PET-OMat-S (machine-learned potential) run on BiInTe₂ (space group R3̄m, rhombohedral) finished: cell volume (hexagonal axes) = 420.5 Å³, number of atoms in the cell = 12, volume per atom = 35.04 Å³
r2SCAN meta-GGA run on K2LiSbO4 (space group I-4) finished: volume of the unit cell = 259.5 Å³, number of atoms in the cell = 16
r²SCAN+U run on Br₃Cs₃FFeI₂ (space group Pc, monoclinic) finished: unit-cell volume (20 atoms) = 798.8 Å³
rev-vdW-DF2 run on AlSbSe (space group P21/m) finished: cell volume = 175.1 Å³, number of atoms in the cell = 6